Simulation summary

Ba2Sr2Bi2O (I4/mmm) was studied in r2SCAN+rVV10, where its energy above the convex hull equals 0.0 meV per atom, its cohesive energy of the solid equals 4.11 eV per atom, its D_calc equals 6.22 g/cm^3 and its formation energy E_f calculated with spin–orbit coupling (SOC) equals -1.767 eV per atom. Ca2SnBi6 (C2/m) was studied in r2SCAN+rVV10, where its atomic volume equals 31 Å3/atom. Rh3Au2Bi8 (Cmmm) was studied in r2SCAN+rVV10, where its theoretical fundamental gap including spin–orbit effects equals 0.00 eV. Rb2CdThSe4 (P2/m) was studied in r2SCAN+rVV10, where its formation enthalpy equals -1.5 eV per atom. BeCdSn2As4 (I-42m) was studied in r2SCAN+rVV10 and r2SCAN, where its ν of the strongest IR band equals 494 cm-1, its absolute infrared intensity of the most intense band equals 406 km/mol, its ΣI_IR equals 1539 km/mol and its frequency of the highest polar LO mode equals 498 cm-1. The (010) face of cesium hydrogen sulfate (CsHSO4) (P2_1/c) (H-terminated, with a half-occupied layer of O, O and CsS beneath) was studied in r2SCAN, where its occupied surface-state energy relative to the VBM equals 0.18 eV and its directionally averaged tensile surface stress equals 0.2 N/m. Au2InSb (Amm2) was studied in r2SCAN, where its ħω_p (intraband, unscreened) equals 7.35 eV, its smallest principal value of unscreened ħω_p equals 6.38 eV, its lowest-energy plasmon equals 11.01 eV, its localised surface plasmon Q factor (−ε_1/ε_2) for 633 nm light equals 1.3, its opaque-surface solar absorptance α_sol equals 22 % and its daylight transmission at 10 nm thickness equals 19 %. Within r2SCAN with HSE06 band edges, the point defect C_Ga in iron trigallide (FeGa3) (P4_2/mnm) (site 4c at 0 0.5 0, in the growth that favours it most) (remark: further charges may be stable) is found to have an E_form at the VBM (q = +1) of 2.09 eV and an E_form at the VBM (q = 0) of 3.05 eV. Ca2RhVO6 (P2_1/c) was studied in r2SCANh, where its net spin moment equals 0.0 Bohr magnetons per atom. Sc5RuZn4 (P4/mmm) was studied in r2SCAN, where its absorption cross section per unit volume of a small sphere in water from 400 to 700 nm equals 17 μm²/μm³ and its absorption cross section per unit volume of a small sphere in water from 700 to 1350 nm equals 7.6 μm²/μm³. Within HSEsol, BaIn2B2O7 (Cmcm) is found to have a theoretical band-gap energy of 4.4 eV. Within r2SCAN, Hf5Zr2Co2Pd (P4/mbm) is found to have a Hf 5d PDOS at E_F (states/eV/Hf atom) of 0.82, a Zr 4d PDOS at E_F (states/eV/Zr atom) of 1.43, a Co 3d PDOS at E_F (states/eV/Co atom) of 0.37 and a Pd 4d PDOS at E_F (states/eV/Pd atom) of 0.33.